r2SCAN meta-GGA run on cubic BiZn₄Mg [F4̄3m] finished: N_3d(E_F) of Zn in states/(eV·Zn atom) = 0.008, N_6s(E_F) of Bi in states/(eV·Bi atom) = 0.008, N_6p(E_F) of Bi in states/(eV·Bi atom) = 0.34
DSH run on trigonal Bi₂Pb₂S₃Po₂ [P3̄m1], neutral Hᵢ center, 36-atom cell (remark: doubtful: the cell's symmetry or starting geometry may have kept it from a lower structure) finished: calculated largest energy gap near the Fermi level = 0.319 eV, calculated highest occupied to lowest unoccupied eigenvalue gap = 0.319 eV, total spin magnetic moment of the cell = 1 μB, largest on-site spin moment = 0.590 μB
r2SCAN meta-GGA run on tetragonal InPd₂Ti₂ [P4/mbm] finished: plasma frequency = 3.64 eV, rms band velocity at the Fermi level = 3.43 ×10⁵ m/s, product of electrical resistivity ρ and carrier mean free path λ = 13.9 ×10⁻¹⁶ Ω m², minimum plasma frequency = 2.62 eV, max. plasma freq. = 5.11 eV, electrical resistivity times electron mean free path (ρ·λ) for transport along the best axis = 8.23 ×10⁻¹⁶ Ω m²
r2SCAN+rVV10 run on trigonal Ba₃N₂ [P3̄m1] finished: average imaginary part of the interband relative permittivity (800–2500 nm) = 10
PET-OMat-S (machine-learned potential) run on cubic AlCuAgIr [F4̄3m] finished: K_0 = 163 GPa
r2SCAN + spin-orbit coupling run on AgIn2PSe2 [I-4m2], electrons (remark: The undoped crystal's own electrons and holes change the coefficient by 10 μV/K or more up to 10¹⁸ per cm³ at 600 K and up to 10¹⁸ at 900 K, and the second set's often at heavier doping and lower temperature too. Those values hang on the gap, and on giving electrons and holes the same relaxation time. r2SCAN usually makes a gap too narrow. HSE06 gives these bands a gap of 0.81 eV) finished: Seebeck coefficient S at room temperature and doping concentration 1e+18 cm⁻³ = -160 uV/K, Seebeck coefficient S at room temperature and doping concentration 1e+19 cm⁻³ = -54 uV/K
r2SCAN meta-GGA run on La₃Se₄/Ge(001) interface finished: interfacial energy per unit area (γ_int) = 0.74 J m⁻²
r2SCAN with HSE06 band edges run on BeMn in contact with amorphous SiO₂ (remark: a learned potential made the glass; doubtful) finished: Schottky barrier to the valence band = 5.253 eV